Computed values

Germanium at the indium position in In₄₀O₆₀ glass (at.%) was studied in HSE (remark: this method failed its lab check; a learned potential made the glass; only 2 of 6 sites gave a value), where its standard deviation of the (+1/-1) trap level above EV among sites equals 0.41 eV. Gadolinium at the aluminum position in Al₅₀N₅₀ glass (at.%) was studied in HSE (remark: this method failed its lab check in oxides; a learned potential made the glass; the carrier often lies away from the defect), where its standard deviation of the (+1/0) trap level above EV among sites equals 0.27 eV and its standard deviation of the (0/-1) trap level above EV among sites equals 0.30 eV. Arsenic at the silicon position in Si₃₆.₃₆N₁₈.₁₈O₄₅.₄₅ glass (at.%) was studied in HSE (remark: this method failed its lab check in oxides; a learned potential made the glass; HSE06 spreads holes too much in silica), where its standard deviation of the (+1/0) trap level above EV among sites equals 0.52 eV, its standard deviation of the (0/-1) trap level above EV among sites equals 0.53 eV and its standard deviation of the (+1/-1) trap level above EV among sites equals 0.49 eV. Within HSE, tin at the aluminum position in Zr₁₈.₁₈Al₁₈.₁₈O₆₃.₆₄ glass (at.%) (remark: this method failed its lab check; a learned potential made the glass) is found to have a standard deviation of the (+1/0) trap level above EV among sites of 0.70 eV, a standard deviation of the (0/-1) trap level above EV among sites of 0.29 eV and a standard deviation of the (+1/-1) trap level above EV among sites of 0.49 eV. Within HSE, a chlorine interstitial defect in Al₂₅Hf₁₂.₅O₆₂.₅ glass (at.%) (remark: this method failed its lab check; a learned potential made the glass) is found to have a standard deviation of the (+1/0) trap level above EV among sites of 0.37 eV, a standard deviation of the (0/-1) trap level above EV among sites of 0.46 eV and a standard deviation of the (+1/-1) trap level above EV among sites of 0.29 eV. Tantalum at the tellurium position in Te₃₃.₃₃O₆₆.₆₇ glass (at.%) was studied in HSE (remark: this method failed its lab check; a learned potential made the glass; the carrier often lies away from the defect), where its standard deviation of the (+1/0) trap level above EV among sites equals 0.21 eV, its standard deviation of the (0/-1) trap level above EV among sites equals 0.19 eV and its standard deviation of the (+1/-1) trap level above EV among sites equals 0.15 eV.